DFT results

With DFT-HSE06, we obtain for triclinic Bi16 Ge1 O49 Si11 in No. 1 a unit cell volume of 1133 Å³ and a number of formula units Z of 1. Calculations on monoclinic ordered K1.5Rb1.5H2F in No. 5 with PET-MAD-S 1.6 (machine-learned potential) yield a unit cell volume (24 atoms) of 549.8 Å³.